Calculated properties

r2SCAN run on orthorhombic WNiPt in Imm2, No. 44 finished: interband ε_2 at 3 eV = 26, interband ε_2 at 5 eV = 9.4
r2SCAN run on tetragonal La2Pt4CuSn3 in P-4m2, No. 115 finished: interband ε_2 at 3 eV = 7.9, interband ε_2 at 5 eV = 7.5
r2SCAN run on orthorhombic La2Ru3Ge5 in Ibam, No. 72 finished: interband ε_2 at 3 eV = 15, interband ε_2 at 5 eV = 12
r2SCAN run on rhombohedral Sc2Ru3Ga in R-3m, No. 166 finished: interband ε_2 at 3 eV = 17, interband ε_2 at 5 eV = 7.3
r2SCAN run on orthorhombic Zr2AlSi in Amm2, No. 38 finished: interband ε_2 at 3 eV = 14, interband ε_2 at 5 eV = 9.1
r2SCAN+rVV10 run on NiPtTe4 in P2/m finished: interband ε_2 at 3 eV = 9.7, interband ε_2 at 5 eV = 5.9
r2SCAN run on monoclinic CaPtZn11 in C2/m, No. 12 finished: interband ε_2 at 0.5 eV = 149, interband ε_2 at 0.75 eV = 83, interband ε_2 at 1 eV = 46, interband ε_2 at 1.25 eV = 33, interband ε_2 at 1.5 eV = 28, interband ε_2 at 2 eV = 19
r2SCAN run on trigonal ScZrTi in P-3m1, No. 164 finished: interband ε_2 at 3 eV = 14, interband ε_2 at 5 eV = 5.3
r2SCAN run on orthorhombic YMg14Al in Amm2, No. 38 finished: interband ε_2 at 0.5 eV = 179, interband ε_2 at 0.75 eV = 114, interband ε_2 at 1 eV = 74, interband ε_2 at 1.25 eV = 48, interband ε_2 at 1.5 eV = 28, interband ε_2 at 2 eV = 14
r2SCAN run on tetragonal Sc2Zr2SbAs in I4mm, No. 107 finished: interband ε_2 at 3 eV = 11, interband ε_2 at 5 eV = 9.7
r2SCAN run on tetragonal K2PaTeO6 in P4mm, No. 99 finished: interband ε_2 at 0.5 eV = 0.00, interband ε_2 at 0.75 eV = 0.00, interband ε_2 at 1 eV = 0.00, interband ε_2 at 1.25 eV = 0.00, interband ε_2 at 1.5 eV = 0.00, interband ε_2 at 2 eV = 0.00
r2SCAN run on Ti3CuZn2 in P4/mmm finished: interband ε_2 at 3 eV = 14, interband ε_2 at 5 eV = 6.3